CSi3O8 in C2/m by PBEsol -> volume of the unit cell (24 atoms) 183.3 Å³
BaHfP2 in R-3m by OFR2 -> volume of the unit cell (hexagonal axes, Z = 3) 286.3 Å³
ScTaN2O in P4mm by HSE06 -> volume of the unit cell 70.67 Å³, number of atoms in the cell 5, volume per atom 14.13 Å³
CoNiPd2 in Fm-3m by r2SCAN -> volume of the unit cell (Z = 4) 211.4 Å³, volume per atom 13.21 Å³
LiScTe2 in R3m by PBEsol -> volume of the unit cell (hexagonal axes) 390.6 Å³, number of atoms in the cell 12
Hf8B3NO4 in R-3m by PBEsol -> volume of the unit cell (hexagonal axes, 48 atoms) 589.3 Å³
NaSn in R-3 by r2SCAN -> volume of the unit cell (hexagonal axes, 36 atoms) 1062 Å³
RbNaTe in P4/nmm by PBEsol+D3 -> volume of the unit cell (6 atoms) 214.8 Å³
Mo3Ru in Pm-3n by r2SCAN -> volume of the unit cell (Z = 2) 121.8 Å³, volume per atom 15.23 Å³
HfTi2GeO8 in Cmmm by r2SCAN -> volume of the unit cell (Z = 2) 255.8 Å³
MgCoGa2 in P21/c by r2SCAN -> volume of the unit cell (16 atoms) 237.9 Å³
MgZnSe2 in P1 by PBEsol -> volume of the unit cell 194.0 Å³, number of formula units Z 2, volume per atom 24.25 Å³
Cu2MgSiSe2Te2 in Fmm2 by HSE06 -> volume of the unit cell 800.2 Å³, number of atoms in the cell 32
In4GaTe5 in Immm by PET-MAD-S 1.6 (machine-learned potential) -> volume of the unit cell 587.1 Å³, number of formula units Z 2
CsScGeSe3 in P2_1/m by r2SCAN+rVV10 -> volume of the unit cell (Z = 2) 357.0 Å³, volume per atom 29.75 Å³
LaCoNiGa5 in Imm2 by BLYP -> volume of the unit cell (Z = 2) 296.2 Å³
FePtSi4 in R-3m by PBEsol -> volume of the unit cell (hexagonal axes, Z = 3) 254.0 Å³
NaNi3AlO5 in P21/m by r2SCAN -> volume of the unit cell (20 atoms) 185.4 Å³
VAg4 in C2/m by PET-OMat-S (machine-learned potential) -> volume of the unit cell 173.6 Å³, number of atoms in the cell 10
CoZnAl in F-43m by MACE-MPA-0 (machine-learned potential) -> volume of the unit cell (Z = 4) 180.4 Å³, volume per atom 15.03 Å³
Sr3La2Ge2S4 in R-3m by r2SCAN+rVV10 -> volume of the unit cell (hexagonal axes, Z = 3) 858.3 Å³
RbHfSe2F in P2_1/m by r2SCAN+rVV10 -> volume of the unit cell (10 atoms) 262.0 Å³
Nb4Al2CN in P-31m by r2SCAN -> volume of the unit cell (24 atoms) 343.5 Å³, volume per atom 14.31 Å³
YCuO3 in R-3c by PBEsol -> volume of the unit cell (hexagonal axes, Z = 6) 314.7 Å³, volume per atom 10.49 Å³